First-principles data

1. orthorhombic BaBiCuF7 (space group Pna2_1): r²SCAN total magnetic moment 0.00 μB per formula unit